First-principles data

We ran DFT (r2SCAN) on rhombohedral C$_3$RuTa$_4$ in R$\bar{3}$m, rhombohedral and found that its density is 14.34 g/cm³, its energy above competing phases is 70 meV/atom, its cohesive energy is 8.20 eV/atom and its states at Fermi level is 0.46 per eV per atom.

When rhombohedral Cl$_8$MnNi$_3$ in R$\bar{3}$m, rhombohedral is calculated with r2SCAN+U, the density is 3.25 g/cm³ and the energy above competing phases is 9 meV/atom.